{"formula": "lead titanium tin oxide Pb₂TiSnO₆", "sg": "Pmm2", "xc": "SevenNet-0 (machine-learned potential)", "unit cell volume (10 atoms) [Å³]": 137.8}
{"formula": "cesium tin arsenide Cs₂SnAs₂", "sg": "Ibam", "xc": "r2SCAN+rVV10", "cell volume V (Z = 4) [Å³]": 785.2}
{"formula": "intermetallic HfPt₅", "sg": "Cmmm", "xc": "r2SCAN meta-GGA", "volume of the unit cell [Å³]": 190.4, "number of formula units Z": 2}
{"formula": "intermetallic HfPtCu", "sg": "Cmcm", "xc": "r2SCAN meta-GGA", "volume of the conventional unit cell [Å³]": 197.2, "number of atoms in the cell": 12}
{"formula": "tolovkite (IrSbS)", "xc": "r2SCAN meta-GGA", "conventional cell volume (12 atoms) [Å³]": 224.0}
{"formula": "W₄Y₅LaSb₂O₂₄", "sg": "P2", "xc": "r2SCAN meta-GGA", "conventional cell volume [Å³]": 466.9, "number of formula units Z": 1}
{"formula": "FeMo₇P₁₆O₅₆", "sg": "P1̄", "xc": "r2SCAN+U", "unit cell volume [Å³]": 1038, "number of formula units Z": 1, "volume per atom [Å³]": 12.97}
{"formula": "hafnium tungsten nitride HfW₃N₄", "sg": "Cmmm", "xc": "DFT (PBE)", "unit cell volume [Å³]": 169.7, "number of atoms in the cell": 16, "volume per atom [Å³]": 10.61}
{"formula": "Sn3SSe2Te3", "sg": "P3m1", "xc": "rev-vdW-DF2", "unit cell volume (Z = 1) [Å³]": 253.3}
{"formula": "Nb8Co", "sg": "I4/mmm", "xc": "r2SCAN meta-GGA", "unit cell volume [Å³]": 307.8, "number of atoms in the cell": 18}
{"formula": "Pr2Ni3Si5", "sg": "Ibam", "xc": "r2SCAN meta-GGA", "unit-cell volume (Z = 4) [Å³]": 635.2}
{"formula": "osmium dinitride", "sg": "Pnnm", "xc": "PET-OMat-S (machine-learned potential)", "conventional cell volume (6 atoms) [Å³]": 55.39, "volume per atom [Å³]": 9.231}